Simulation summary

the study of a defect in HSE06 (with r2SCAN's lattice and size correction) run on Al₂SnO₄ (Ama2, orthorhombic), N substitutional on O finished: HSE06 donor ionization energy = 3.72 eV, acceptor transition level of the defect above the valence band maximum (HSE06) = 1.32 eV, deepest defect transition level measured from the nearer of the VBM and CBM (HSE06) = 1.32 eV
the study of a defect in HSE06 (with r2SCAN's lattice and size correction) run on AgCu₃I₄ (I4̄2m, tetragonal), H interstitial finished: HSE06 donor ionization energy = 2.07 eV, acceptor transition level of the defect above the valence band maximum (HSE06) = 0.79 eV, deepest defect transition level measured from the nearer of the VBM and CBM (HSE06) = 0.79 eV, HSE06 defect formation energy of interstitial hydrogen in the +1 charge state (Fermi level at the VBM, H₂ gas reservoir) = 1.74 eV
the study of a defect in HSE06 (with r2SCAN's lattice and size correction) run on Zr₅Ti₇O₂₄ (Pc, monoclinic), Nb substitutional on Ti finished: HSE06 donor ionization energy = 0.89 eV, deepest defect transition level measured from the nearer of the VBM and CBM (HSE06) = 0.89 eV
the study of a defect in HSE06 (with r2SCAN's lattice and size correction) run on Y₃Si₆N₁₁ (P4bm, tetragonal), Ni interstitial finished: HSE06 donor ionization energy = 0.85 eV, acceptor transition level of the defect above the valence band maximum (HSE06) = 4.08 eV, deepest defect transition level measured from the nearer of the VBM and CBM (HSE06) = 0.98 eV
the study of a defect in HSE06 (with r2SCAN+rVV10's lattice and size correction) run on Sr2OCl2 (Ibam), V on Sr's site finished: HSE06 donor ionization energy = 1.75 eV, acceptor transition level of the defect above the valence band maximum (HSE06) = 4.94 eV, deepest defect transition level measured from the nearer of the VBM and CBM (HSE06) = 1.75 eV